At the SevenNet-0 (machine-learned potential) level, AgLaMgGe2 (F222) shows a unit cell volume of 435.1 Å³ and a number of formula units Z of 4.